Crystal; Symmetry; Method; Result
Hg3AsS4Cl; P63mc, hexagonal; DFT (PBE); "conventional cell volume 493.9 Å³; number of atoms in the cell 18"
MgCd2Zn3O6; P31m, trigonal; AM05; "unit cell volume 159.5 Å³; number of atoms in the cell 12; volume per atom 13.29 Å³"
Ba4Se3Te; Pmmm; r2SCAN meta-GGA; cell volume V (8 atoms) 308.5 Å³
Mg2Pd; I4/mcm, tetragonal; r2SCAN meta-GGA; unit cell volume (Z = 4) 225.7 Å³
GaGeTe; C2/m, monoclinic; r²SCAN+rVV10; "cell volume (12 atoms) 332.1 Å³; volume per atom 27.68 Å³"
In2BrI; C2/m, monoclinic; DFT (PBEsol); "volume of the conventional unit cell 521.8 Å³; number of formula units Z 4; volume per atom 32.61 Å³"
Sr3CuZn2; Pnma; r2SCAN meta-GGA; conventional cell volume (24 atoms) 739.9 Å³
GeSiO4; Pmmm, orthorhombic; SevenNet-0 (machine-learned potential); "unit-cell volume 106.4 Å³; number of formula units Z 2"
Sr3NbHf2O9; P4/mmm; DFT (PBE); volume of the conventional unit cell (15 atoms) 208.9 Å³
ordered Hf0.5Zr0.5O2; I41/a, tetragonal; DFT (PBE); "unit-cell volume (24 atoms) 275.3 Å³; volume per atom 11.47 Å³"
RhBi; Pnma; r2SCAN meta-GGA; "cell volume 168.0 Å³; number of atoms in the cell 8; volume per atom 21.00 Å³"
Pb2SnTiO6; Fm-3m, cubic; r2SCAN meta-GGA; unit cell volume (40 atoms) 516.1 Å³
KBiTeSe; R3m, rhombohedral; r²SCAN+rVV10; volume of the conventional unit cell (hexagonal axes, Z = 3) 397.0 Å³
TiTa2C2; Immm, orthorhombic; DFT (PBEsol); "cell volume V 124.9 Å³; number of atoms in the cell 10"
TaNb3P4; Pmm2, orthorhombic; DFT (PBEsol); "conventional cell volume 124.1 Å³; number of formula units Z 1; volume per atom 15.51 Å³"
Ta2NbRu; P4/mmm, tetragonal; DFT (PBEsol); unit cell volume (Z = 1) 65.31 Å³